Computed values

crystal	space group	functional	remark	result
tetragonal Y₃In	P4/mmm, no. 123	PET-OMat-S (machine-learned potential)	-	conventional cell volume 120.0 Å³; number of formula units Z 1
SrVSbO6	Cm	PET-OMAD-S+D3(BJ) (machine-learned potential)	-	conventional cell volume (18 atoms) 243.4 Å³; volume per atom 13.52 Å³
tetragonal PtNi₂Si	I4/mcm, no. 140	MACE-MPA-0 (machine-learned potential)	-	conventional cell volume 195.6 Å³; number of formula units Z 4; volume per atom 12.23 Å³
orthorhombic Nb₄Mo₃Ir	Pmmm, no. 47	r²SCAN	-	conventional cell volume (8 atoms) 132.3 Å³
tetragonal Am	I4/mmm, no. 139	LDA	-	conventional cell volume (2 atoms) 43.23 Å³; volume per atom 21.61 Å³
tetragonal Hf₅Ru₄Zn	P4/mmm, no. 123	r²SCAN	-	conventional cell volume (10 atoms) 170.2 Å³
tetragonal Mg₃ZnO₄	P4/mmm, no. 123	PBEsol+D3	-	conventional cell volume 74.31 Å³; number of formula units Z 1
tetragonal TiVMnN	I4mm, no. 107	r²SCAN	-	conventional cell volume 92.96 Å³; number of formula units Z 2
trigonal CoZnO₂	P3m1, no. 156	rigid-ion Morse (force field)	not the ground state	conventional cell volume 47.18 Å³; number of atoms in the cell 4
tetragonal SrRuO₃	P4/mmm, no. 123	LDA	-	conventional cell volume (5 atoms) 58.36 Å³; volume per atom 11.67 Å³
rhombohedral Rb₂MgNiF₆	R3̄m, no. 166	PBE+U	-	conventional cell volume (hexagonal axes) 902.4 Å³; number of atoms in the cell 60; volume per atom 15.04 Å³
K15Ga7Al8O27(NH)(OH)F3	P1	HSE06	-	conventional cell volume (Z = 1) 960.0 Å³
orthorhombic Na₂ZnBr₄	Cmmm, no. 65	PET-MAD-S 1.6 (machine-learned potential)	-	conventional cell volume (Z = 2) 393.2 Å³
rhombohedral Sc₂S₃	R3̄c, no. 167	PBEsol	-	conventional cell volume (hexagonal axes, 30 atoms) 616.8 Å³
monoclinic Sn₂NiB₂O₆	P2₁/c, no. 14	PBE+U	-	conventional cell volume (Z = 2) 290.2 Å³
fcc Ag	-	SCC-DFTB (tight binding)	-	conventional cell volume (4 atoms) 77.04 Å³